Computed values

BeRb3F5 (space group I4/mcm, tetragonal) | r²SCAN | Rb 4p PDOS per atom integrated over occupied states 6.0 | occupied Rb 4p band center relative to the valence band maximum -7.50 eV | F 2p PDOS per atom integrated over occupied states 5.7 | occupied F 2p band center relative to the valence band maximum -1.60 eV
gadolinium hexaboride (GdB6) (space group Pm-3m, cubic) | r²SCAN | Gd 5d PDOS per atom integrated over occupied states 1.6 | normalized first moment of the occupied Gd 5d projected density of states about EF -4.78 eV | Gd 4f PDOS per atom integrated over occupied states 7.1 | normalized first moment of the occupied Gd 4f projected density of states about EF -6.23 eV | B 2p PDOS per atom integrated over occupied states 2.5 | normalized first moment of the occupied B 2p projected density of states about EF -6.08 eV
CoFe2Si (space group Immm, orthorhombic) | r²SCAN | Fe 3d PDOS per atom integrated over occupied states 6.8 | normalized first moment of the occupied Fe 3d projected density of states about EF -2.79 eV | Co 3d PDOS per atom integrated over occupied states 7.9 | normalized first moment of the occupied Co 3d projected density of states about EF -2.59 eV | Si 3p PDOS per atom integrated over occupied states 3.1 | normalized first moment of the occupied Si 3p projected density of states about EF -4.95 eV
Nb2Ru3In2 (space group R-3m) | r²SCAN | Nb 4d PDOS per atom integrated over occupied states 4.0 | normalized first moment of the occupied Nb 4d projected density of states about EF -2.98 eV | Ru 4d PDOS per atom integrated over occupied states 7.3 | normalized first moment of the occupied Ru 4d projected density of states about EF -2.62 eV | In 5s PDOS per atom integrated over occupied states 1.0 | normalized first moment of the occupied In 5s projected density of states about EF -6.25 eV
LiSnO(AsO4) (space group C2/c) | r²SCAN | Sn 5s PDOS per atom integrated over occupied states 0.6 | occupied Sn 5s band center relative to the valence band maximum -6.94 eV | Sn 5p PDOS per atom integrated over occupied states 0.9 | occupied Sn 5p band center relative to the valence band maximum -4.29 eV | As 4s PDOS per atom integrated over occupied states 0.5 | occupied As 4s band center relative to the valence band maximum -8.91 eV
PuFr2O3 (space group Cmc2_1, orthorhombic) | r2SCAN+U | Pu 6d PDOS per atom integrated over occupied states 1.7 | occupied Pu 6d band center relative to the valence band maximum -2.73 eV | Pu 5f PDOS per atom integrated over occupied states 4.7 | occupied Pu 5f band center relative to the valence band maximum -1.33 eV | O 2p PDOS per atom integrated over occupied states 4.9 | occupied O 2p band center relative to the valence band maximum -2.06 eV
Ga2Ba5Se8 (space group Cmce, orthorhombic) | r2SCAN+rVV10 | Ba 5p PDOS per atom integrated over occupied states 6.0 | occupied Ba 5p band center relative to the valence band maximum -12.46 eV | Ga 4s PDOS per atom integrated over occupied states 1.0 | occupied Ga 4s band center relative to the valence band maximum -7.07 eV | Ga 4p PDOS per atom integrated over occupied states 1.9 | Se 4p PDOS per atom integrated over occupied states 5.1
RuRh6Ga (space group P4/mmm) | r²SCAN | Ru 4d PDOS per atom integrated over occupied states 7.1 | normalized first moment of the occupied Ru 4d projected density of states about EF -3.23 eV | Rh 4d PDOS per atom integrated over occupied states 8.2 | normalized first moment of the occupied Rh 4d projected density of states about EF -3.00 eV | Ga 4s PDOS per atom integrated over occupied states 1.2 | normalized first moment of the occupied Ga 4s projected density of states about EF -7.27 eV
Ga8Rh4Sc3 (space group Fm-3m, cubic) | r²SCAN | Sc 3d PDOS per atom integrated over occupied states 2.0 | normalized first moment of the occupied Sc 3d projected density of states about EF -2.30 eV | Rh 4d PDOS per atom integrated over occupied states 8.3 | normalized first moment of the occupied Rh 4d projected density of states about EF -2.77 eV | Ga 4s PDOS per atom integrated over occupied states 1.1 | normalized first moment of the occupied Ga 4s projected density of states about EF -7.06 eV
La5Sn2Sb2 (space group Cmce) | r2SCAN+rVV10 | Sn 5p PDOS per atom integrated over occupied states 2.9 | normalized first moment of the occupied Sn 5p projected density of states about EF -1.81 eV | Sb 5s PDOS per atom integrated over occupied states 1.5 | normalized first moment of the occupied Sb 5s projected density of states about EF -9.23 eV | Sb 5p PDOS per atom integrated over occupied states 3.7 | normalized first moment of the occupied Sb 5p projected density of states about EF -2.47 eV
Zr2Ga2Al (space group C2/m) | r²SCAN | Al 3p PDOS per atom integrated over occupied states 2.1 | normalized first moment of the occupied Al 3p projected density of states about EF -3.53 eV
Na2LiHgBr5 (space group Cmc21) | r2SCAN+rVV10 | Hg 5d PDOS per atom integrated over occupied states 10 | occupied Hg 5d band center relative to the valence band maximum -5.72 eV | Br 4p PDOS per atom integrated over occupied states 5.6 | occupied Br 4p band center relative to the valence band maximum -1.70 eV
SnPuOSe2 (space group P4/nmm, tetragonal) | r2SCAN+rVV10 | Pu 6d PDOS per atom integrated over occupied states 1.4 | normalized first moment of the occupied Pu 6d projected density of states about EF -4.38 eV | Pu 5f PDOS per atom integrated over occupied states 5.0 | normalized first moment of the occupied Pu 5f projected density of states about EF -1.66 eV | Sn 5s PDOS per atom integrated over occupied states 1.7 | normalized first moment of the occupied Sn 5s projected density of states about EF -6.41 eV
NpCr2Ge2 (space group Immm) | r²SCAN | Ge 4s PDOS per atom integrated over occupied states 1.3 | normalized first moment of the occupied Ge 4s projected density of states about EF -9.00 eV | Ge 4p PDOS per atom integrated over occupied states 3.0 | normalized first moment of the occupied Ge 4p projected density of states about EF -2.93 eV
BiLa6As2Te3 (space group C2/m, monoclinic) | r2SCAN+rVV10 | La 5d PDOS per atom integrated over occupied states 2.1 | La 4f PDOS per atom integrated over occupied states 0.2 | normalized first moment of the occupied La 4f projected density of states about EF -2.15 eV | Bi 6s PDOS per atom integrated over occupied states 1.5 | normalized first moment of the occupied Bi 6s projected density of states about EF -10.83 eV | Bi 6p PDOS per atom integrated over occupied states 3.6
ReRb2O4 (space group C2/m, monoclinic) | r²SCAN | Rb 4p PDOS per atom integrated over occupied states 6.0 | occupied Rb 4p band center relative to the valence band maximum -11.73 eV | Re 5d PDOS per atom integrated over occupied states 4.2 | occupied Re 5d band center relative to the valence band maximum -6.71 eV | O 2p PDOS per atom integrated over occupied states 4.9 | occupied O 2p band center relative to the valence band maximum -5.01 eV
Ga4Rh2ScY (space group Amm2, orthorhombic) | r²SCAN | Y 4d PDOS per atom integrated over occupied states 2.1 | normalized first moment of the occupied Y 4d projected density of states about EF -2.70 eV | Sc 3d PDOS per atom integrated over occupied states 1.7 | normalized first moment of the occupied Sc 3d projected density of states about EF -1.94 eV | Rh 4d PDOS per atom integrated over occupied states 8.4 | normalized first moment of the occupied Rh 4d projected density of states about EF -2.57 eV
Au8In2Si (space group Cm) | r²SCAN | Au 5d PDOS per atom integrated over occupied states 9.7 | normalized first moment of the occupied Au 5d projected density of states about EF -4.76 eV | In 5s PDOS per atom integrated over occupied states 1.4 | normalized first moment of the occupied In 5s projected density of states about EF -5.67 eV | In 5p PDOS per atom integrated over occupied states 2.3 | normalized first moment of the occupied In 5p projected density of states about EF -3.97 eV
NbZr2 (space group P4/nmm, tetragonal) | r²SCAN | Zr 4d PDOS per atom integrated over occupied states 3.1 | normalized first moment of the occupied Zr 4d projected density of states about EF -1.36 eV | Nb 4d PDOS per atom integrated over occupied states 4.3 | normalized first moment of the occupied Nb 4d projected density of states about EF -1.66 eV
Co8Mg3Sc (space group P3m1, trigonal) | r²SCAN | Sc 3d PDOS per atom integrated over occupied states 2.1 | normalized first moment of the occupied Sc 3d projected density of states about EF -2.17 eV | Co 3d PDOS per atom integrated over occupied states 7.8 | normalized first moment of the occupied Co 3d projected density of states about EF -2.68 eV
RuMnTaSi (space group F-43m, cubic) | r²SCAN | Ta 5d PDOS per atom integrated over occupied states 3.9 | normalized first moment of the occupied Ta 5d projected density of states about EF -3.64 eV | Mn 3d PDOS per atom integrated over occupied states 6.1 | normalized first moment of the occupied Mn 3d projected density of states about EF -1.64 eV | Ru 4d PDOS per atom integrated over occupied states 7.4 | normalized first moment of the occupied Ru 4d projected density of states about EF -3.59 eV
Co2Si3 (space group P-4c2, tetragonal) | r²SCAN | Co 3d PDOS per atom integrated over occupied states 8.0 | normalized first moment of the occupied Co 3d projected density of states about EF -2.85 eV | Si 3p PDOS per atom integrated over occupied states 2.7 | normalized first moment of the occupied Si 3p projected density of states about EF -5.28 eV
SnPt2Y2 (space group Cmmm, orthorhombic) | r²SCAN | Y 4d PDOS per atom integrated over occupied states 2.0 | normalized first moment of the occupied Y 4d projected density of states about EF -2.89 eV | Pt 5d PDOS per atom integrated over occupied states 9.0 | normalized first moment of the occupied Pt 5d projected density of states about EF -3.52 eV | Sn 5s PDOS per atom integrated over occupied states 1.4 | normalized first moment of the occupied Sn 5s projected density of states about EF -7.70 eV
AgNbHf (space group P4/nmm, tetragonal) | r²SCAN | Hf 5d PDOS per atom integrated over occupied states 3.0 | normalized first moment of the occupied Hf 5d projected density of states about EF -1.84 eV | Nb 4d PDOS per atom integrated over occupied states 4.3 | normalized first moment of the occupied Nb 4d projected density of states about EF -1.61 eV | Ag 4d PDOS per atom integrated over occupied states 9.7 | normalized first moment of the occupied Ag 4d projected density of states about EF -5.44 eV
C14H16NiO2P2Se4 (space group P-1, triclinic) | r2SCAN+rVV10 | P 3p PDOS per atom integrated over occupied states 1.8 | occupied P 3p band center relative to the valence band maximum -6.01 eV | O 2p PDOS per atom integrated over occupied states 4.3 | occupied O 2p band center relative to the valence band maximum -5.81 eV | Se 4p PDOS per atom integrated over occupied states 4.4 | occupied Se 4p band center relative to the valence band maximum -2.70 eV
SnRuNiSc (space group F-43m, cubic) | r²SCAN | Sn 5s PDOS per atom integrated over occupied states 1.3 | normalized first moment of the occupied Sn 5s projected density of states about EF -8.72 eV | Sn 5p PDOS per atom integrated over occupied states 3.0 | normalized first moment of the occupied Sn 5p projected density of states about EF -3.95 eV
Ba2Zn3Sn5 (space group Ibam) | r²SCAN | Ba 5p PDOS per atom integrated over occupied states 6.0 | normalized first moment of the occupied Ba 5p projected density of states about EF -14.29 eV | Zn 3d PDOS per atom integrated over occupied states 10 | normalized first moment of the occupied Zn 3d projected density of states about EF -7.73 eV | Sn 5s PDOS per atom integrated over occupied states 1.7 | normalized first moment of the occupied Sn 5s projected density of states about EF -7.39 eV
Laves phase Bi2Cs (space group Fd-3m, cubic) | r2SCAN+rVV10 | Cs 5p PDOS per atom integrated over occupied states 6.0 | normalized first moment of the occupied Cs 5p projected density of states about EF -9.41 eV | Bi 6s PDOS per atom integrated over occupied states 1.9 | normalized first moment of the occupied Bi 6s projected density of states about EF -10.58 eV | Bi 6p PDOS per atom integrated over occupied states 3.4 | normalized first moment of the occupied Bi 6p projected density of states about EF -2.10 eV
Ba4SbAsO (space group Cmcm) | r2SCAN+rVV10 | As 4s PDOS per atom integrated over occupied states 1.8 | occupied As 4s band center relative to the valence band maximum -8.89 eV | As 4p PDOS per atom integrated over occupied states 4.8 | occupied As 4p band center relative to the valence band maximum -0.90 eV | O 2p PDOS per atom integrated over occupied states 5.3 | occupied O 2p band center relative to the valence band maximum -2.79 eV
InCaRbF6 (space group Imma, orthorhombic) | r²SCAN | F 2p PDOS per atom integrated over occupied states 5.7 | occupied F 2p band center relative to the valence band maximum -1.15 eV
NiLa5Ge3 (space group P6_3/mcm, hexagonal) | r²SCAN | La 5d PDOS per atom integrated over occupied states 2.0 | normalized first moment of the occupied La 5d projected density of states about EF -1.93 eV | La 4f PDOS per atom integrated over occupied states 0.2 | normalized first moment of the occupied La 4f projected density of states about EF -1.40 eV | Ni 3d PDOS per atom integrated over occupied states 8.9 | normalized first moment of the occupied Ni 3d projected density of states about EF -2.11 eV
YZr2Ag (space group P4mm) | r²SCAN | Y 4d PDOS per atom integrated over occupied states 2.2 | normalized first moment of the occupied Y 4d projected density of states about EF -1.27 eV | Zr 4d PDOS per atom integrated over occupied states 3.1 | normalized first moment of the occupied Zr 4d projected density of states about EF -1.37 eV | Ag 4d PDOS per atom integrated over occupied states 9.7 | normalized first moment of the occupied Ag 4d projected density of states about EF -5.33 eV